Computed values

We ran vdW-DF3-opt2 on trigonal lanthanum yttrium sulfide La3YS6 in P3m1, No. 156 and found that its unit cell volume is 253.9 Å³ and its number of formula units Z is 1.